Calculations on Cs3Pm2TmTe6 in #12 with r²SCAN+rVV10 shifted to the HSE06 gap yield a refractive index at long wavelengths of 2.48, an electronic permittivity of 6.14, a refractive index at 589 nm of 2.79, a birefringence at long wavelengths of 0.123, a birefringence at 589 nm of 0.237 and an onset of direct absorption at 1 per μm of 2.70 eV.
Calculations on V2Se9 in #15 (calculated at 300 K) with r²SCAN+rVV10 yield a cubic forces at classical thermal displacements percent of harmonic of 18, a four phonon percent of heat carrying phonons scattering of 12 and a tunnelling percent of conductivity of 8.
Calculations on InBF4 in #62 with r²SCAN yield a rms displacement at 298 K (In, a) of 0.205 Å, a rms displacement at 298 K (In, b) of 0.235 Å, a rms displacement at 298 K (In, c) of 0.228 Å, a rms displacement at 298 K (B, a) of 0.208 Å, a rms displacement at 298 K (B, b) of 0.202 Å and a rms displacement at 298 K (B, c) of 0.203 Å.
Calculations on Ba3Ag4Bi4 in #71 with r²SCAN+rVV10 yield a bulk modulus of 48 GPa.
With r²SCAN+rVV10, we obtain for NaVO2(IO3)2·H2O in #4 a layer ionisation energy of 7.70 eV, a layer electron affinity of 4.23 eV, a layer thickness between outermost nuclei of 9.74 Å, a layer spacing in the crystal of 8.48 Å and a shortest contact between layers of 1.92 Å.
Calculations on Ca2Mg6In3 in #189 with r²SCAN yield an interband ε2 (0.5 eV) of 98, an interband ε2 (0.75 eV) of 67, an interband ε2 (1 eV) of 40, an interband ε2 (1.25 eV) of 31, an interband ε2 (1.5 eV) of 25 and an interband ε2 (2 eV) of 15.
Calculations on Ba4Bi3CuO12 in #139 with r²SCAN+U yield a quadrupole coupling size (Cu) of 94.7 MHz and a highest NQR line (Cu) of 47.4 MHz.
Calculations on Ti4PN3 in P63/mmc with r²SCAN yield an elastic constant (C11) of 437 GPa, an elastic constant (C12) of 136 GPa, an elastic constant (C13) of 154 GPa, an elastic constant (C33) of 470 GPa and an elastic constant (C44) of 202 GPa.
With r²SCAN shifted to the HSE06 gap, we obtain for NaBaUN3 in C2/c a calculated onset above band gap of 0.37 eV, an onset of direct absorption at 10 per μm of 2.71 eV, a direct absorption at 589 nm of 0.00 per μm and an efficiency of an ideal solar cell 0.5 μm thick by direct absorption of 12.5 %.
Calculations on CaNb11Au4 in #71 (near pair) with HSE06 yield a density of states within about 0.4 eV of the Fermi level of 0.817 states/eV per atom.
Calculations on CuSbSn in #216 with LDA (remark: without LO-TO splitting) yield a highest zone-center phonon frequency of 117 cm-1.
With r²SCAN, we obtain for MnFe2Co3 in #123 a volume of 12 Å³/atom.